Calculated properties

Q: What does r2SCAN give for MgTiPdZn in F-43m?
A: The conventional cell volume is 250.6 Å³ and the number of atoms in the cell is 16.

Q: What does r2SCANh give for orthorhombic ZnGeN$_{2}$ in Pna2$_{1}$, no. 33?
A: The cell volume is 180.3 Å³ and the number of atoms in the cell is 16.

Task: estimate the r2SCAN result for ScRu5Si4 in C2/m.
Answer: conventional cell volume (20 atoms) 259.0 Å³

Task: estimate the r2SCAN result for fluorite-type SnO$_{2}$ in Fm$\bar{3}$m, no. 225.
Answer: unit cell volume (Z = 4) 129.4 Å³

Task: estimate the PBE result for Cu$_{2}$WTe$_{4}$ in I$\bar{4}$2m, no. 121.
Answer: unit cell volume (Z = 2) 423.1 Å³ and volume per atom 30.22 Å³

Task: estimate the vdW-DF-cx result for TlF in P4/nmm, no. 129.
Answer: cell volume (4 atoms) 86.07 Å³ and volume per atom 21.52 Å³

Q: What does LDA give for B3Al3PSb5 in P3m1?
A: The unit-cell volume is 258.0 Å³ and the number of atoms in the cell is 12.

Q: What does PBE give for C3Ge3Si4 in Imm2?
A: The unit cell volume is 306.6 Å³ and the number of atoms in the cell is 20.

Q: What does PBEsol give for Sr$_{2}$Au$_{6}$In in Fm$\bar{3}$m, no. 225?
A: The volume of the conventional unit cell is 832.1 Å³ and the number of atoms in the cell is 36.

Q: What does r2SCAN give for Ag$_{2}$Zr$_{3}$OF$_{12}$ in R$\bar{3}$m, no. 166?
A: The volume of the conventional unit cell (hexagonal axes, 108 atoms) is 1367 Å³ and the volume per atom is 12.66 Å³.

Q: What does r2SCAN give for La$_{5}$MgIn$_{6}$ in Immm, no. 71?
A: The cell volume V (24 atoms) is 707.5 Å³.

Task: estimate the r2SCAN+rVV10 result for Cs$_{2}$Sc$_{2}$Bi$_{2}$S in I4/mmm, no. 139.
Answer: unit cell volume (Z = 2) 483.0 Å³